Computed values

Within r2SCAN meta-GGA, Ca2TmNbO6 [Imm2] (remark: 4f moments left out) is found to have a total spin moment of 0.00 μB per formula unit. Within r2SCAN meta-GGA, CaFeSi [P4/nmm] is found to have a magnetic moment of 0.00 μB/formula unit. Cu3Co [R-3m] was studied in vdW-DF-C09 (remark: other calculations of this phase find no net moment), where its magnetic moment equals 1.34 μB/formula unit. Within r2SCAN meta-GGA, SrCr2UO6 [Pmn21] is found to have a total magnetic moment of 2.0 μB per formula unit. Li3Ni2VO6 [C2/m, no. 12] was studied in r2SCAN meta-GGA (remark: another spin order may be lower), where its net moment equals 4.00 μB/formula unit. BaLaS2 [R-3m] was studied in r2SCAN meta-GGA, where its magnetic moment per formula unit equals 0.00 μB. Within r2SCAN meta-GGA, CaBAsO5 [P21/c, no. 14] is found to have a magnetic moment of 0.00 μB/formula unit. Within r2SCAN meta-GGA, AgCuHgSiTe4 [I-4] is found to have a net magnetic moment of 0.00 μB per formula unit. Ni2Cd3Ge [Fd-3m, no. 227] was studied in r2SCAN meta-GGA, where its total magnetic moment per formula unit equals 0.00 μB. C11b TaNi2 was studied in r²SCAN+rVV10, where its net moment per formula unit equals 0.00 μB. Within v2-sregTM, MnPd4CuGa2 [P4/mmm] is found to have a total magnetic moment per formula unit of 0.00 μB. Within LDA (VWN), MoCo2Au2 [P-3m1, no. 164] (remark: another spin order may be lower) is found to have a total magnetic moment of 2.06 μB/formula unit. Within r²SCAN+rVV10, Ni5U2O12 [R-3] is found to have a net magnetic moment of 8.00 μB/formula unit. Within r2SCAN meta-GGA, Ta3CN [P3m1, no. 156] is found to have a magnetic moment of 0.00 μB/formula unit. SiTeO4 [P21/m, no. 11] was studied in r²SCAN+D4, where its total magnetic moment equals 0.00 μB/formula unit. YNi4As2 [P42/mnm, no. 136] was studied in r2SCAN meta-GGA, where its total spin moment per formula unit equals 0.00 μB.